First-principles data

When CuP<sub>2</sub>Sm (No. 139) is calculated with r2SCAN, the reflectance trough wavelength is 420 nm and the minimum reflectance of the dip is 39 %. When TiRhCu (C2/c) is calculated with r2SCAN, the reflectance trough wavelength is 390 nm and the minimum reflectance of the dip is 53 %. We ran r2SCAN on SrPtSbO6 (P312) and found that its reflectance trough wavelength is 610 nm and its minimum reflectance of the dip is 9 %. When full-Heusler Co<sub>2</sub>HfSi is calculated with r2SCAN, the reflectance trough wavelength is 410 nm and the minimum reflectance of the dip is 44 %. We ran r2SCAN on Ge<sub>3</sub>LaTi (No. 194) and found that its reflectance trough wavelength is 660 nm and its minimum reflectance of the dip is 48 %. We ran r2SCAN on C<sub>2</sub>Hf<sub>4</sub>PSb (No. 187) and found that its reflectance trough wavelength is 390 nm and its minimum reflectance of the dip is 36 %. We ran r²SCAN+U on YbCu3Mn4O12 (Im-3) and found that its reflectance trough wavelength is 510 nm and its minimum reflectance of the dip is 23 %. We ran r2SCAN on BaN<sub>2</sub>Rh<sub>2</sub>Sr (No. 115) and found that its reflectance trough wavelength is 520 nm and its minimum reflectance of the dip is 27 %. We ran r2SCAN on Ga<sub>4</sub>Hf<sub>2</sub>Y (No. 139) and found that its reflectance trough wavelength is 620 nm and its minimum reflectance of the dip is 43 %. When Ca5Au2Ga (I4/mcm) is calculated with r2SCAN, the reflectance trough wavelength is 570 nm and the minimum reflectance of the dip is 62 %. We ran r2SCAN on CGe<sub>2</sub>NV<sub>4</sub> (No. 164) and found that its reflectance trough wavelength is 410 nm and its minimum reflectance of the dip is 39 %. We ran r2SCAN on BBr<sub>3</sub>Cl<sub>2</sub>Sc<sub>4</sub> (No. 12) and found that its reflectance trough wavelength is 420 nm and its minimum reflectance of the dip is 16 %. We ran r2SCAN on GaY<sub>2</sub>Zn<sub>2</sub> (No. 65) and found that its reflectance trough wavelength is 570 nm and its minimum reflectance of the dip is 43 %. We ran r2SCAN on CaGa<sub>4</sub>Y (No. 119) and found that its reflectance trough wavelength is 460 nm and its minimum reflectance of the dip is 41 %. When AgAuIn2Se4 (I-42m) is calculated with r²SCAN+rVV10, the reflectance trough wavelength is 520 nm and the minimum reflectance of the dip is 24 %. When AlMg<sub>3</sub>Sr<sub>2</sub>Zn<sub>4</sub> (No. 115) is calculated with r2SCAN, the reflectance trough wavelength is 500 nm and the minimum reflectance of the dip is 50 %. When AgGaMgY (No. 216) is calculated with r2SCAN, the reflectance trough wavelength is 570 nm and the minimum reflectance of the dip is 51 %. When AlGa<sub>3</sub>Ni<sub>3</sub>Pt (No. 146) is calculated with r2SCAN, the reflectance trough wavelength is 690 nm and the minimum reflectance of the dip is 49 %. We ran r2SCAN on CoFeMgP<sub>2</sub> (No. 119) and found that its reflectance trough wavelength is 460 nm and its minimum reflectance of the dip is 34 %. When UAl3C3 (P63/mmc) is calculated with r2SCAN, the reflectance trough wavelength is 490 nm and the minimum reflectance of the dip is 31 %. When Co<sub>3</sub>Ir (No. 65) is calculated with r2SCAN, the reflectance trough wavelength is 460 nm and the minimum reflectance of the dip is 58 %. When GaZn<sub>2</sub> (No. 139) is calculated with r2SCAN, the reflectance trough wavelength is 660 nm and the minimum reflectance of the dip is 65 %. When In<sub>2</sub>S<sub>6</sub>Ta<sub>3</sub> (No. 155) is calculated with r2SCAN, the reflectance trough wavelength is 570 nm and the minimum reflectance of the dip is 29 %. We ran r2SCAN on Ru<sub>5</sub>Ta<sub>4</sub>V (No. 123) and found that its reflectance trough wavelength is 640 nm and its minimum reflectance of the dip is 53 %. We ran r²SCAN+rVV10 on ordered InSb<sub>0.25</sub>As<sub>0.75</sub> (No. 215) and found that its reflectance trough wavelength is 430 nm and its minimum reflectance of the dip is 36 %. We ran r2SCAN on Y2FeAu (P4/mmm) and found that its reflectance trough wavelength is 450 nm and its minimum reflectance of the dip is 37 %. When Au<sub>5</sub>PdSc<sub>6</sub> (No. 65) is calculated with r2SCAN, the reflectance trough wavelength is 500 nm and the minimum reflectance of the dip is 23 %. When SrCuAs2 (Cmcm) is calculated with r2SCAN, the reflectance trough wavelength is 420 nm and the minimum reflectance of the dip is 32 %. We ran r2SCAN on BaIn<sub>3</sub>Pd (No. 63) and found that its reflectance trough wavelength is 480 nm and its minimum reflectance of the dip is 43 %. We ran r2SCAN on CaPd3Al5 (Cmcm) and found that its reflectance trough wavelength is 460 nm and its minimum reflectance of the dip is 39 %. We ran r2SCAN on Cu<sub>6</sub>GaZn<sub>8</sub> (No. 148) and found that its reflectance trough wavelength is 430 nm and its minimum reflectance of the dip is 52 %. We ran r2SCAN on CInMgY<sub>2</sub> (No. 123) and found that its reflectance trough wavelength is 560 nm and its minimum reflectance of the dip is 40 %.